{"formula": "Rh3Ru4Ti", "sg": "Pmm2", "xc": "PBEsol+DMFT", "electronic heat capacity coefficient γ [mJ/(mol K²)]": 20.832}
{"formula": "alpha-MoB2", "sg": "P6/mmm", "xc": "PBEsol+DMFT", "electronic heat capacity coefficient γ [mJ/(mol K²)]": 4.092, "experiment": "MoB2 (phase not stated): Sommerfeld coefficient = 3.39 mJ/(mol K²)"}
{"formula": "TiTaMoCo", "sg": "Imm2", "xc": "PBEsol+DMFT", "electronic heat capacity coefficient γ [mJ/(mol K²)]": 22.088}
{"formula": "GeV2C2Sn", "sg": "P3m1", "case": "on the lattice of GeSi2C2Sn", "xc": "PBEsol+DMFT", "electronic heat capacity coefficient γ [mJ/(mol K²)]": 13.830}
{"formula": "V4IrNi3", "sg": "R-3m", "case": "at 6 GPa", "xc": "PBEsol+DMFT", "electronic heat capacity coefficient γ [mJ/(mol K²)]": 46.168}
{"formula": "WMnNiAl", "sg": "F-43m", "xc": "PBEsol+DMFT", "electronic heat capacity coefficient γ [mJ/(mol K²)]": 14.736}
{"formula": "ZrHf2Ru", "sg": "P4mm", "xc": "PBEsol+DMFT", "electronic heat capacity coefficient γ [mJ/(mol K²)]": 10.132}
{"formula": "RuPt", "sg": "P4/mmm", "xc": "PBEsol+DMFT", "electronic heat capacity coefficient γ [mJ/(mol K²)]": 7.600}